{"compound": "RbMg4BiSb2", "space_group": "P4/mmm", "method": "r2SCAN+rVV10", "energy separation between the two highest valence bands [eV]": 0.09}
{"compound": "Na2LiRhH4", "space_group": "Cmcm", "method": "r2SCAN", "energy separation between the two highest valence bands [eV]": 0.00}
{"compound": "ZnIn2F4", "space_group": "I4/mmm", "method": "r2SCAN", "energy separation between the two highest valence bands [eV]": 0.14}
{"compound": "Rb2LiLuBr6", "space_group": "Fm-3m", "method": "r2SCAN+rVV10", "energy separation between the two highest valence bands [eV]": 0.00}
{"compound": "WMo3Se4S4", "space_group": "P-6m2", "method": "r2SCAN+rVV10", "energy separation between the two highest valence bands [eV]": 0.08}
{"compound": "CaMgSnF6", "space_group": "P312", "method": "r2SCAN", "energy separation between the two highest valence bands [eV]": 2.58}
{"compound": "LaCuHf2N4", "space_group": "Cmcm", "method": "r2SCAN", "energy separation between the two highest valence bands [eV]": 0.02}
{"compound": "Ba2CaIn2P4", "space_group": "C2/m", "method": "r2SCAN+rVV10", "energy separation between the two highest valence bands [eV]": 0.20}
{"compound": "C8H16", "space_group": "P21/c", "method": "r2SCAN+rVV10", "energy separation between the two highest valence bands [eV]": 0.00}
{"compound": "Zn3V2O8", "space_group": "C2/c", "method": "r2SCAN", "energy separation between the two highest valence bands [eV]": 0.01}
{"compound": "Sr3P6O6N8", "space_group": "P-3", "method": "r2SCAN", "energy separation between the two highest valence bands [eV]": 0.79}
{"compound": "Sr3ZnO4", "space_group": "Cmmm", "method": "r2SCAN", "energy separation between the two highest valence bands [eV]": 0.01}
{"compound": "K3Na3ZnF8", "space_group": "R-3m", "method": "r2SCAN", "energy separation between the two highest valence bands [eV]": 0.00}
{"compound": "BaLaAgTe3", "space_group": "P2_1/m", "method": "r2SCAN+rVV10", "energy separation between the two highest valence bands [eV]": 0.11}
{"compound": "YScSi2O7", "space_group": "C2", "method": "r2SCAN", "energy separation between the two highest valence bands [eV]": 0.12}
{"compound": "TiSn2O6", "space_group": "P4_2/mnm", "method": "r2SCAN", "energy separation between the two highest valence bands [eV]": 0.33}
{"compound": "Rb2CdZn2S4", "space_group": "C2/m", "method": "r2SCAN+rVV10", "energy separation between the two highest valence bands [eV]": 0.53}
{"compound": "CH6ClNO", "space_group": "Pbcm", "method": "r2SCAN+rVV10", "energy separation between the two highest valence bands [eV]": 0.02}
{"compound": "PdTeSe3", "space_group": "P-1", "method": "r2SCAN+rVV10", "energy separation between the two highest valence bands [eV]": 0.07}
{"compound": "Pb2O3", "space_group": "Pnma", "method": "r2SCAN", "energy separation between the two highest valence bands [eV]": 0.00}
{"compound": "C34H28N6O2", "space_group": "P-1", "method": "r2SCAN+rVV10", "energy separation between the two highest valence bands [eV]": 0.05}
{"compound": "Fr3HI2", "space_group": "P-3m1", "method": "r2SCAN+rVV10", "energy separation between the two highest valence bands [eV]": 1.21}
{"compound": "La2O2S", "space_group": "P6_3/mmc", "method": "r2SCAN", "energy separation between the two highest valence bands [eV]": 0.00}
{"compound": "Fr2HoAgBr6", "space_group": "Fm-3m", "method": "r2SCAN+rVV10", "energy separation between the two highest valence bands [eV]": 0.00}
{"compound": "C15H14N2OS2", "space_group": "P-1", "method": "r2SCAN+rVV10", "energy separation between the two highest valence bands [eV]": 0.12}
{"compound": "CaIn2P2", "space_group": "R-3m", "method": "r2SCAN+rVV10", "energy separation between the two highest valence bands [eV]": 0.94}
{"compound": "ordered Cs0.8Rb0.2H", "space_group": "R-3m", "method": "r2SCAN+rVV10", "energy separation between the two highest valence bands [eV]": 0.10}
{"compound": "CdBrCl", "space_group": "P3m1", "method": "r2SCAN+rVV10", "energy separation between the two highest valence bands [eV]": 0.00}
{"compound": "Rb2K2V2O7", "space_group": "C2/m", "method": "r2SCAN", "energy separation between the two highest valence bands [eV]": 0.03}
{"compound": "DyVO4", "space_group": "I4_1/amd", "method": "r2SCAN", "energy separation between the two highest valence bands [eV]": 0.06}
{"compound": "NASICON-type NaSn2(PO4)3", "space_group": "R-3c", "method": "r2SCAN", "energy separation between the two highest valence bands [eV]": 0.04}
{"compound": "CsZnInAs2", "space_group": "C2/m", "method": "r2SCAN+rVV10", "energy separation between the two highest valence bands [eV]": 0.13}